F incorporated on the O sublattice in Ga₄Y₂Sr₆O₁₅ (#5) (Wyckoff position 4c at (0.07, 0.64, 0.69), growth conditions giving the defect its lowest formation energy) was studied in r2SCAN with HSE06 band edges, where its formation energy with Fermi level at valence band top (charge +1) equals -2.79 eV, its formation energy with Fermi level at valence band top (charge 0) equals 1.74 eV and its formation energy with Fermi level at valence band top (charge -1) equals 5.38 eV.
Se on Sb's site in RbSb2 (C2/m) (site 4i at 0.43 0 0.18, in the growth that favours it most) was studied in r2SCAN+rVV10 with HSE06 band edges, where its formation energy with Fermi level at valence band top (charge +1) equals 0.86 eV, its formation energy with Fermi level at valence band top (charge 0) equals 1.08 eV and its formation energy with Fermi level at valence band top (charge -1) equals 1.45 eV.
A Te monovacancy in CdHgTe₂ (#115) (at the defect's most favorable μ limit) was studied in r2SCAN+rVV10 with HSE06 band edges (remark: further charges may be stable), where its formation energy with Fermi level at valence band top (charge +2) equals 0.72 eV and its formation energy with Fermi level at valence band top (charge 0) equals 1.40 eV.
Within r2SCAN with HSE06 band edges, a Li monovacancy in AuLiF₄ (#15) (at the defect's most favorable μ limit) (remark: further charges may be stable) is found to have a formation energy with Fermi level at valence band top (charge 0) of 0.96 eV and a formation energy with Fermi level at valence band top (charge -1) of 2.63 eV.
Hf on the Zr site in ZrHf₃S₈ (#166) (at the defect's most favorable μ limit) was studied in r2SCAN+rVV10 with HSE06 band edges, where its formation energy with Fermi level at valence band top (charge +2) equals 0.89 eV and its formation energy with Fermi level at valence band top (charge 0) equals -0.05 eV.
An O monovacancy in MgTi₂O₁₀P₂ (#14) (Wyckoff 4e, fractional coordinates (0.23, 0.16, 1.0), defect formation energy minimized over allowed chemical potentials) was studied in r2SCAN with HSE06 band edges (remark: further charges may be stable), where its formation energy with Fermi level at valence band top (charge +2) equals -5.63 eV and its formation energy with Fermi level at valence band top (charge +1) equals -2.04 eV.
Tm incorporated on the In sublattice in InCuSiS₄ (#82) (at the defect's most favorable μ limit) was studied in r2SCAN with HSE06 band edges, where its formation energy with Fermi level at valence band top (charge +1) equals 0.92 eV, its formation energy with Fermi level at valence band top (charge 0) equals 0.95 eV, its formation energy with Fermi level at valence band top (charge -1) equals 3.70 eV and its formation energy with Fermi level at valence band top (charge -2) equals 6.20 eV.
Al on Ti's site in Ba2ZrTiO6 (Fm-3m) (in the growth that favours it most) was studied in r2SCAN with HSE06 band edges, where its formation energy with Fermi level at valence band top (charge +1) equals 1.13 eV, its formation energy with Fermi level at valence band top (charge 0) equals 1.49 eV and its formation energy with Fermi level at valence band top (charge -1) equals 2.08 eV.
Within r2SCAN with HSE06 band edges, N incorporated on the O sublattice in WLa₆O₁₂ (#148) (18f (0.04, 0.86, 0.89), growth conditions giving the lowest defect formation energy) is found to have a formation energy with Fermi level at valence band top (charge +3) of -1.88 eV, a formation energy with Fermi level at valence band top (charge +2) of -1.30 eV, a formation energy with Fermi level at valence band top (charge 0) of 2.26 eV and a formation energy with Fermi level at valence band top (charge -1) of 3.51 eV.
Within r2SCAN with HSE06 band edges, Ba vacancy in Na2Ba2UO2S4 (P-1) (in the growth that favours it most) (remark: further charges may be stable) is found to have a formation energy with Fermi level at valence band top (charge +4) of 0.25 eV, a formation energy with Fermi level at valence band top (charge +3) of 0.26 eV, a formation energy with Fermi level at valence band top (charge +2) of 0.24 eV, a formation energy with Fermi level at valence band top (charge 0) of 1.78 eV and a formation energy with Fermi level at valence band top (charge -2) of 4.09 eV.
Li incorporated on the Zn sublattice in ZnMg₂Te₃ (#9) (at the defect's most favorable μ limit) was studied in r2SCAN+rVV10 with HSE06 band edges (remark: further charges may be stable), where its formation energy with Fermi level at valence band top (charge 0) equals 1.01 eV and its formation energy with Fermi level at valence band top (charge -1) equals 1.47 eV.
Within r2SCAN with HSE06 band edges, B incorporated on the Si sublattice in Al₂Si₂O₇ (#15) (at the defect's most favorable μ limit) (remark: further charges may be stable) is found to have a formation energy with Fermi level at valence band top (charge 0) of 2.58 eV and a formation energy with Fermi level at valence band top (charge -1) of 4.47 eV.